| Formula | Space group | Functional | Result |
|---|---|---|---|
| Mn1 Mo1 O6 Te1 | P2<sub>1</sub>2<sub>1</sub>2, No. 18 | r2SCAN with spin–orbit coupling | magneto-crystalline anisotropy energy E<sub>MCA</sub> 0.014 meV per magnetic atom |
| C1 Fe2 Ga2 Y2 | C2/m, No. 12 | r2SCAN with spin–orbit coupling | magneto-crystalline anisotropy energy E<sub>MCA</sub> 0.27 meV per magnetic atom |
| Fe5Ga2Al | I4/mmm | r2SCAN with spin–orbit coupling | magneto-crystalline anisotropy energy E<sub>MCA</sub> 0.22 meV per magnetic atom; magnetic hardness parameter 1.05; upper limit of the energy product 398 kJ/m³; magnetic polarization J (spin only) 1.41 T |
| P2 V3 | Pnma, No. 62 | r2SCAN with spin–orbit coupling | magneto-crystalline anisotropy energy E<sub>MCA</sub> 0.0039 meV per magnetic atom |